Formula; Symmetry; Functional; Result; experimental value
Pt3 Si5 Y2; Ibam; r2SCAN; "Y-4d N(EF) per eV per Y atom 0.30; Pt-5d N(EF) per eV per Pt atom 0.14; Si-3p N(EF) per eV per Si atom 0.18"; -
MgO(001) with a Fe(110) overlayer; -; r²SCAN+rVV10 with HSE06 band edges; φBn 3.23 eV; Fe on MgO: Schottky barrier for electrons = 3.83 eV (from measured valence offset and MgO gap 7.83 eV, XPS core-level)